r²SCAN+rVV10 predicts that C9H10HoN3O9 in P-1 has a Ho 5d electron count per atom (filled states) of 1.2, an occupied Ho 5d band centre relative to the VBM of -4.33 eV, a C 2p electron count per atom (filled states) of 2.5, an occupied C 2p band centre relative to the VBM of -5.04 eV, an O 2p electron count per atom (filled states) of 4.8 and an occupied O 2p band centre relative to the VBM of -3.55 eV.
r²SCAN+rVV10 predicts that La6GaSb2 in P-62m has a La 5d electron count per atom (filled states) of 2.2, an E_F-referenced center of mass of the occupied La 5d partial DOS of -1.62 eV, a La 4f electron count per atom (filled states) of 0.1, an E_F-referenced center of mass of the occupied La 4f partial DOS of -1.28 eV, a Ga 4s electron count per atom (filled states) of 1.2 and an E_F-referenced center of mass of the occupied Ga 4s partial DOS of -5.80 eV.
r2SCAN gives NbPdP2 in Pnma a Nb 4d electron count per atom (filled states) of 4.4, an E_F-referenced center of mass of the occupied Nb 4d partial DOS of -3.55 eV, a Pd 4d electron count per atom (filled states) of 9.1, an E_F-referenced center of mass of the occupied Pd 4d partial DOS of -4.18 eV, a P 3p electron count per atom (filled states) of 3.5 and an E_F-referenced center of mass of the occupied P 3p partial DOS of -4.57 eV.
r²SCAN+rVV10 predicts that C12H9O3PSe in R3c has an O 2p electron count per atom (filled states) of 4.1, an occupied O 2p band centre relative to the VBM of -5.75 eV, a Se 4p electron count per atom (filled states) of 4.5 and an occupied Se 4p band centre relative to the VBM of -0.79 eV.
r2SCAN predicts that Sc4BBr2Cl3 in C2/m has a Cl 3p electron count per atom (filled states) of 5.5 and an E_F-referenced center of mass of the occupied Cl 3p partial DOS of -6.03 eV.
r²SCAN+U+rVV10 gives Mn3In2F8 in C2/m a Mn 3d electron count per atom (filled states) of 5.1, an occupied Mn 3d band centre relative to the VBM of -2.32 eV, an In 5s electron count per atom (filled states) of 1.8, an occupied In 5s band centre relative to the VBM of -1.50 eV, an In 5p electron count per atom (filled states) of 0.5 and an occupied In 5p band centre relative to the VBM of -3.30 eV.
r2SCAN gives La4NiCu3 in Pm a La 5d electron count per atom (filled states) of 2.4, an E_F-referenced center of mass of the occupied La 5d partial DOS of -1.69 eV, a La 4f electron count per atom (filled states) of 0.2, an E_F-referenced center of mass of the occupied La 4f partial DOS of -1.52 eV, a Ni 3d electron count per atom (filled states) of 8.9 and an E_F-referenced center of mass of the occupied Ni 3d partial DOS of -1.68 eV.
r2SCAN gives HfZrCO in R3m a Hf 5d electron count per atom (filled states) of 2.6, an E_F-referenced center of mass of the occupied Hf 5d partial DOS of -4.44 eV, a Zr 4d electron count per atom (filled states) of 2.7, an E_F-referenced center of mass of the occupied Zr 4d partial DOS of -3.86 eV, a C 2p electron count per atom (filled states) of 3.3 and an E_F-referenced center of mass of the occupied C 2p partial DOS of -4.14 eV.
r²SCAN+U predicts that Ta3Mo(PO4)6 in R3 has an O 2p electron count per atom (filled states) of 5.0 and an occupied O 2p band centre relative to the VBM of -4.70 eV.
r2SCAN predicts that Mg2CuGe in P21/m has a Cu 3d electron count per atom (filled states) of 9.8, an E_F-referenced center of mass of the occupied Cu 3d partial DOS of -3.48 eV, a Ge 4s electron count per atom (filled states) of 1.7, an E_F-referenced center of mass of the occupied Ge 4s partial DOS of -8.80 eV, a Ge 4p electron count per atom (filled states) of 4.1 and an E_F-referenced center of mass of the occupied Ge 4p partial DOS of -3.10 eV.
r2SCAN gives RbGdTe2O8 in C2/c a Rb 4p electron count per atom (filled states) of 6.0, an occupied Rb 4p band centre relative to the VBM of -7.88 eV, a Gd 5d electron count per atom (filled states) of 1.2, an occupied Gd 5d band centre relative to the VBM of -2.72 eV, a Gd 4f electron count per atom (filled states) of 7.1 and an occupied Gd 4f band centre relative to the VBM of -2.17 eV.
r2SCAN gives Ba5Ga6 in P63/mcm a Ba 5p electron count per atom (filled states) of 5.9, an E_F-referenced center of mass of the occupied Ba 5p partial DOS of -14.42 eV, a Ga 4s electron count per atom (filled states) of 1.4, an E_F-referenced center of mass of the occupied Ga 4s partial DOS of -5.70 eV, a Ga 4p electron count per atom (filled states) of 2.5 and an E_F-referenced center of mass of the occupied Ga 4p partial DOS of -2.51 eV.
r²SCAN+U+rVV10 predicts that Cs3Cu2CdCl9 in C2/m has a Cs 5p electron count per atom (filled states) of 6.0, an occupied Cs 5p band centre relative to the VBM of -6.03 eV, a Cu 3d electron count per atom (filled states) of 9.4, an occupied Cu 3d band centre relative to the VBM of -3.46 eV, a Cd 4d electron count per atom (filled states) of 10 and an occupied Cd 4d band centre relative to the VBM of -7.21 eV.
r2SCAN predicts that Fe7Ni2 in P-3m1 has a Fe 3d electron count per atom (filled states) of 6.7, an E_F-referenced center of mass of the occupied Fe 3d partial DOS of -2.87 eV, a Ni 3d electron count per atom (filled states) of 8.7 and an E_F-referenced center of mass of the occupied Ni 3d partial DOS of -3.16 eV.
r²SCAN+rVV10 gives Na3NpO4(OH)2·6H2O in C2/c a Np 6d electron count per atom (filled states) of 1.8, an occupied Np 6d band centre relative to the VBM of -2.97 eV, a Np 5f electron count per atom (filled states) of 3.6, an occupied Np 5f band centre relative to the VBM of -1.59 eV, an O 2p electron count per atom (filled states) of 4.9 and an occupied O 2p band centre relative to the VBM of -2.70 eV.
r2SCAN gives HfMn6Al6 in Imm2 a Hf 5d electron count per atom (filled states) of 3.2, an E_F-referenced center of mass of the occupied Hf 5d partial DOS of -2.33 eV, a Mn 3d electron count per atom (filled states) of 5.8, an E_F-referenced center of mass of the occupied Mn 3d partial DOS of -2.74 eV, an Al 3p electron count per atom (filled states) of 2.4 and an E_F-referenced center of mass of the occupied Al 3p partial DOS of -3.48 eV.
r²SCAN+rVV10 predicts that Sn2Se3 in Pnma has a Sn 5s electron count per atom (filled states) of 1.6, an occupied Sn 5s band centre relative to the VBM of -6.58 eV, a Sn 5p electron count per atom (filled states) of 1.9, a Se 4p electron count per atom (filled states) of 4.5 and an occupied Se 4p band centre relative to the VBM of -2.74 eV.
r2SCAN gives VMoB in Pnma a V 3d electron count per atom (filled states) of 3.9, an E_F-referenced center of mass of the occupied V 3d partial DOS of -2.28 eV, a Mo 4d electron count per atom (filled states) of 5.2, an E_F-referenced center of mass of the occupied Mo 4d partial DOS of -3.00 eV, a B 2p electron count per atom (filled states) of 2.6 and an E_F-referenced center of mass of the occupied B 2p partial DOS of -3.58 eV.
r2SCAN gives thallium dichromate in P-1 a Tl 6s electron count per atom (filled states) of 1.9, an occupied Tl 6s band centre relative to the VBM of -2.07 eV, a Tl 6p electron count per atom (filled states) of 0.4, an occupied Tl 6p band centre relative to the VBM of -3.27 eV, a Cr 3d electron count per atom (filled states) of 3.9 and an occupied Cr 3d band centre relative to the VBM of -4.02 eV.
r²SCAN+rVV10 gives La6AuTe5 in C2/m a La 5d electron count per atom (filled states) of 2.2, an E_F-referenced center of mass of the occupied La 5d partial DOS of -2.66 eV, a La 4f electron count per atom (filled states) of 0.2, an E_F-referenced center of mass of the occupied La 4f partial DOS of -2.35 eV, an Au 5d electron count per atom (filled states) of 9.4 and an E_F-referenced center of mass of the occupied Au 5d partial DOS of -4.98 eV.
r2SCAN gives Mg3Au2Ge in P4/mmm an Au 5d electron count per atom (filled states) of 9.8, an E_F-referenced center of mass of the occupied Au 5d partial DOS of -5.14 eV, a Ge 4s electron count per atom (filled states) of 1.8, an E_F-referenced center of mass of the occupied Ge 4s partial DOS of -8.25 eV, a Ge 4p electron count per atom (filled states) of 3.5 and an E_F-referenced center of mass of the occupied Ge 4p partial DOS of -3.02 eV.
r2SCAN predicts that calcium zinc oxysulfide in Pca21 has a Zn 3d electron count per atom (filled states) of 9.9, an occupied Zn 3d band centre relative to the VBM of -4.97 eV, an O 2p electron count per atom (filled states) of 5.4, an occupied O 2p band centre relative to the VBM of -2.69 eV, a S 3p electron count per atom (filled states) of 5.4 and an occupied S 3p band centre relative to the VBM of -1.54 eV.
r²SCAN+rVV10 gives C20H24N2O14Rb2 in P-1 a Rb 4p electron count per atom (filled states) of 6.0, an occupied Rb 4p band centre relative to the VBM of -8.56 eV, a C 2p electron count per atom (filled states) of 2.5, an occupied C 2p band centre relative to the VBM of -5.02 eV, an O 2p electron count per atom (filled states) of 4.8 and an occupied O 2p band centre relative to the VBM of -3.01 eV.
r2SCAN gives Sr3EuRhO6 in R-3c a Eu 5d electron count per atom (filled states) of 1.3, an occupied Eu 5d band centre relative to the VBM of -3.35 eV, a Eu 4f electron count per atom (filled states) of 6.3, an occupied Eu 4f band centre relative to the VBM of -0.86 eV, a Rh 4d electron count per atom (filled states) of 7.3 and an occupied Rh 4d band centre relative to the VBM of -2.61 eV.